DFT results

With r2SCAN meta-GGA, we obtain for ZrTaN3 (space group R-3) a unit cell volume (hexagonal axes) of 365.7 Å³, a number of atoms in the cell of 30 and a volume per atom of 12.19 Å³.